Compound; Symmetry; Method; Magnetization M [Bohr magnetons per atom]
tetragonal Ga2SeSi; I-42d; hybrid DFT (HSE06); 0.00
triclinic C11InK19N22Sn; P1; r²SCAN+rVV10; 0.00